DFT results

Within r2SCAN meta-GGA, a film of crystalline IrMo on a-HfSiO4 (remark: a learned potential made the glass; this method failed its lab check) is found to have a gate electrode EWF of 4.734 eV.
CaLaMnRuO6 (Pc) was studied in r2SCAN meta-GGA, where its θCW equals -526 K and its Aex equals 3.5 pJ/m.
Hf3N (R-3c) was studied in r2SCAN meta-GGA, where its Re εr at 633 nm wavelength equals 5.0 and its imaginary part of the relative permittivity at 633 nm equals 18.
Within r²SCAN+rVV10 and r²SCAN, Ba2ZnHfS5 (Cmc2_1) is found to have a strongest infrared line wavenumber of 150 1/cm, an intensity of the strongest IR band of 1054 km/mol, a total IR intensity of 3869 km/mol and a max. polar LO freq. of 352 1/cm.
Within r²SCAN+rVV10, MnOSe (Pnma) is found to have an energy above the convex hull of 141 meV/atom, a cohesive energy of 4.27 eV per atom and a mass per unit volume of 5.31 g/cm³.
Within PBE0, an O–Ge defect pair (O_i–Ge_La) in hexagonal La2O3 (P-3m1) is found to have an E(+2/+3) - E_VBM of 1.14 eV, an E(+1/+2) - E_VBM of 1.26 eV and an E(−1/+1) - E_VBM of 2.07 eV.
BaAu(HF2)F4 (P-1) was studied in r2SCAN meta-GGA, where its energy above the convex hull equals 11 meV/atom, its cohesive energy equals 3.82 eV per atom, its mass per unit volume equals 5.53 g/cm³ and its spin-orbit-corrected formation energy per atom equals -2.377 eV per atom.
La2YTe4 (Imma) was studied in r²SCAN+rVV10, where its Re εr at 633 nm wavelength equals 9.0 and its imaginary part of the relative permittivity at 633 nm equals 2.1.
LiSrN (P4_2/mmc) was studied in r2SCAN meta-GGA, where its Li–N nearest-neighbor distance equals 1.96 Å and its Sr–N nearest-neighbor distance equals 2.63 Å.
Within r2SCAN meta-GGA, RaThInP3 (Cmcm) is found to have an E_f of -1.12 eV per atom.
YFeO4 (I4_1/amd) (evaluated at temperature T = 300 K) was studied in r²SCAN+U, where its cubic-to-harmonic force ratio in percent at classical thermal displacements equals 18, its percentage contribution of four-phonon processes to the scattering of heat-carrying phonons equals 13 and its tunnelling contribution as a percentage of thermal conductivity equals 6.
Within HSE06 hybrid DFT, the Al 2p3/2 photoelectron line of ordered AlSb0.5As0.5 (P-4m2) is found to have a core-level-to-VBM binding energy difference of 72.94 eV.
Holes in BaPdS2 (Cmcm) was studied in r²SCAN + SOC (remark: The undoped crystal's own electrons and holes change the coefficient by 10 μV/K or more up to 10¹⁸ per cm³ at 300 K, up to 10¹⁹ at 600 K and up to 10²⁰ at 900 K, and the second set's often at heavier doping and lower temperature too. Those values, of which some even have their sign reversed, hang on the gap, and on giving electrons and holes the same relaxation time. r2SCAN usually makes a gap too narrow. HSE06 gives these bands a gap of 1.19 eV), where its maximum PF/τ at room temperature equals 16 ×10¹⁰ W/(m K² s), its maximum PF/τ at 600 K equals 29 ×10¹⁰ W/(m K² s) and its maximum PF/τ at 900 K equals 34 ×10¹⁰ W/(m K² s).
Within r2SCAN meta-GGA, Sc4CoAl (F-43m) is found to have a Vzz at the Co nucleus of 5.95 ×10²¹ V/m², a ηQ(Co) of 0.00, a Co NQCC (absolute value) of 60.4 MHz, a highest NQR transition frequency for Co of 12.9 MHz, a Vzz at the Al nucleus of 1.02 ×10²¹ V/m² and a ηQ(Al) of 0.00.
Within HSE06 + SOC, conduction electrons in CaC2O4 (Pmna) is found to have a thermopower S with 1e+18 carriers/cm³ at room temperature of -724 uV/K, a thermopower S with 1e+19 carriers/cm³ at room temperature of -526 uV/K, a thermopower S with 1e+20 carriers/cm³ at room temperature of -329 uV/K and a thermopower S with 1e+21 carriers/cm³ at room temperature of -143 uV/K.
TiPd4 (I4/m) was studied in r2SCAN meta-GGA, where its E_f equals -0.48 eV per atom.
Within r2SCAN meta-GGA, the (110) facet of CuNbF6 (Fm-3m) (outermost layer 2 F, subsurface CuNbF2) is found to have a surface formation energy of 0.21 J m-2.
Within r2SCAN meta-GGA, La6RhAl2 (P-62m) is found to have a shear modulus μ of 17.1 GPa, a Young's modulus of 44.3 GPa, a Poisson's ratio (μ) of 0.29, a mass per unit volume of 6.06 g/cm³, a bulk modulus of 35.6 GPa and a universal elastic anisotropy index of 0.19.
C7H8Br2Pd (Pnma) was studied in r²SCAN+rVV10, where its me* equals 1.90 m₀.
Within r2SCAN meta-GGA, Sr3MgIr2O9 (P-3m1) is found to have an orbital-resolved DOS at EF for Sr 4d (eV⁻¹ per Sr atom) of 0.020, an orbital-resolved DOS at EF for Ir 5d (eV⁻¹ per Ir atom) of 0.57 and an orbital-resolved DOS at EF for O 2p (eV⁻¹ per O atom) of 0.12.
Within r²SCAN+rVV10, RbHgIF2 (P2_1/m) is found to have an E(VB) − E(VB−1) of 0.00 eV.
LiCoAs (P4/nmm) was studied in r2SCAN meta-GGA, where its normalized volume derivative of the magnetic moment, (V/M)(dM/dV) equals 3.07 and its bulk modulus equals 60.8 GPa.
Within r2SCAN meta-GGA, Y8Ge3AsS4 (R-3m) is found to have a CIELAB lightness L* of 65, a CIELAB a* of 1, a colour coordinate b* of 3 and a C* of 3.
In2SeS2 (P-3m1) was studied in r²SCAN+rVV10, where its theoretical minimum direct energy gap equals 1.11 eV.
The (001) facet of Y5Ir2 (C2/c) (10.6 Å thick film) was studied in DFT (PBEsol), where its work function Φ equals 3.27 eV.
paramontroseite VO2 (Pnma) (at 600 K) was studied in r²SCAN+U, where its phononic part of the thermal conductivity equals 5.7 W/mK, its isotopically pure lattice thermal conductivity equals 5.7 W/mK, its lattice thermal conductivity at a grain size of 100 nm equals 4.5 W/mK, its lattice thermal diffusivity equals 1.6 mm²/s, its constant-volume volumetric heat capacity ρc_v equals 3.52 MJ/(m³ K) and its heat-capacity-weighted relative anharmonic linewidth (% of phonon frequency) equals 5.6.
Within rev-vdW-DF2, CuSiO3 (Pmma) (remark: not the ground state; doubtful: the gap is so narrow that the bands may be inverted) is found to have a me* of 2.45 m₀.
Within r²SCAN+rVV10, Ba3SnS5 (I4/mcm) is found to have a valence-band hole effective mass within the ab plane of 1.2 m₀ and an effective hole mass along the crystallographic c axis of 0.64 m₀.
Conduction electrons in Ba3Sb2P (P-62m) was studied in r²SCAN + SOC (remark: The undoped crystal's own electrons and holes change the coefficient by 10 μV/K or more up to 10¹⁸ per cm³ at 600 K and up to 10¹⁹ at 900 K, and the second set's often at heavier doping and lower temperature too. Those values hang on the gap, and on giving electrons and holes the same relaxation time. r2SCAN usually makes a gap too narrow. HSE06 gives these bands a gap of 0.62 eV), where its maximum PF/τ at room temperature equals 18 ×10¹⁰ W/(m K² s), its maximum PF/τ at 600 K equals 44 ×10¹⁰ W/(m K² s) and its maximum PF/τ at 900 K equals 64 ×10¹⁰ W/(m K² s).
Within r2SCAN meta-GGA, CaAuGa3 (I4mm) is found to have an absorptive part of the interband relative permittivity at 0.5 eV of 28, an absorptive part of the interband relative permittivity at 0.75 eV of 12, an absorptive part of the interband relative permittivity at 1 eV of 12, an absorptive part of the interband relative permittivity at 1.25 eV of 18, an absorptive part of the interband relative permittivity at 1.5 eV of 29 and an absorptive part of the interband relative permittivity at 2 eV of 24.
Within r2SCAN meta-GGA, NaBaP3O9·3H2O (P-1) is found to have an energy above the convex hull of 35 meV/atom, a cohesive energy of 4.67 eV per atom and a mass per unit volume of 2.75 g/cm³. As measured, it has a density of 2.771 g/cm³ (single crystal, X-ray density).
Within r²SCAN+U, Co2Ti3Nb(PO4)6 (R3) is found to have a number of electrons in occupied 3d states per Co atom of 7.4, an occupied Co 3d band centre relative to the VBM of -3.10 eV, a number of electrons in occupied 3d states per Ti atom of 2.0, an occupied Ti 3d band centre relative to the VBM of -4.74 eV, a number of electrons in occupied 4d states per Nb atom of 2.7 and an occupied Nb 4d band centre relative to the VBM of -6.80 eV.